DFT results

| crystal | symmetry | case | theory | DMFT magnetic-ion character of the band-edge states (lesser of the two edge values, 0 if there is no gap or a broad band defines it) [%] | electronic heat capacity coefficient by DMFT [mJ/(mol K²)] |
|---|---|---|---|---|---|
| Ta5TiC3 | C2/m, no. 12 | - | r2SCAN+DMFT at 600 K with a fixed double counting | 0.00 | 8.55 |
| Al2Ti6N | I4/mmm, no. 139 | - | PBEsol+DMFT at 600 K with a fixed double counting | 0.00 | 32.85 |
| CoYGe2 | Cmcm, no. 63 | - | PBEsol+DMFT at 600 K with a fixed double counting | 0.00 | 5.04 |
| TiHf4C5 | R-3m, no. 166 | - | PBEsol+DMFT at 600 K with a fixed double counting | 0.00 | 3.38 |
| Co6La12Li | Im-3, no. 204 | - | r2SCAN+DMFT at 600 K with a fixed double counting | 0.00 | 58.7 |
| V9In2Bi | P-3c1 | double counting: fixed, bands: pbesol, kelvin: 600 | PBEsol+DMFT at 600 K with a fixed double counting | 0.00 | 82 |
| Fe3Al2Si4 | Cmcm | - | PBEsol+DMFT at 600 K with a fixed double counting | 0.00 | 8.46 |
| Co2BaGe2 | I4/mmm, no. 139 | double counting: fixed, bands: r2scan, kelvin: 600 | r2SCAN+DMFT at 600 K with a fixed double counting | 0.00 | 4.5 |
| Ni2MnV5 | P-4m2, no. 115 | double counting: fixed, bands: pbesol, kelvin: 600 | PBEsol+DMFT at 600 K with a fixed double counting | 0.00 | 59.2 |
| Al9Ni3Gd | R32, no. 155 | - | r2SCAN+DMFT at 600 K with a fixed double counting | 0.00 | 5.6 |
| Ti5Si3 | P63/mcm | - | r2SCAN+DMFT at 600 K with a fixed double counting | 0.00 | 10.96 |
| Fe5B3 | I4/mcm, no. 140 | - | PBEsol+DMFT at 600 K with a fixed double counting | 0.00 | 104.8 |